Simulation summary

r²SCAN+U and HSE06 predicts that WNiDyNaO6 (P21) has a strongest infrared line of 337 cm-1, a strongest infrared line's intensity of 820 km/mol, a total infrared intensity of 9084 km/mol and a highest polar longitudinal frequency of 892 cm-1.
r²SCAN+rVV10 and r²SCAN gives PtSe2O5 (C2/c) a mean longitudinal polar phonon of 48 meV.
r²SCAN gives Sn2TiO4 (P42/mbc) (at 300 K) a frequency below which heat is carried (50%) of 41 cm-1 and a frequency below which heat is carried (90%) of 258 cm-1.
r²SCAN gives Er2SiO4S (Cmce) (at 300 K) a lattice thermal conductivity within one 100 nm grain (a) of 2.5 W/(m K), a lattice thermal conductivity within one 100 nm grain (b) of 2.1 W/(m K) and a lattice thermal conductivity within one 100 nm grain (c) of 2.7 W/(m K).
r²SCAN+U predicts that VF3 (P21/c) has a magnetisation of 0.45 T.
r²SCAN gives the (10-1) surface plane of PtY6Se5 (C2/m) (top layer Y, then Y4PtSe5) a work function of 2.87 eV.
r²SCAN gives ZnIrTa (P-62m) an interband ε2 (3 eV) of 17 and an interband ε2 (5 eV) of 14.
r²SCAN predicts that LaNiZn (C2/m) has a bulk modulus of 70 GPa.